r2SCAN with HSE06 band edges gives a substitutional F impurity at the O site (FO) in As1 Cd2 Na3 O6 [C2/m, #12] (site 8j at 0.21 0.36 0.71, in the growth that favours it most) (remark: further charges may be stable) an E_form at the VBM (q = +1) of -1.85 eV and an E_form at the VBM (q = -1) of 3.72 eV.

PET-OMat-S (machine-learned potential) predicts that C6 Nb1 Ti5 [P3̄m1, #164] has a lowest optical phonon frequency at Γ (imaginary shown as negative) of 106.9 cm⁻¹.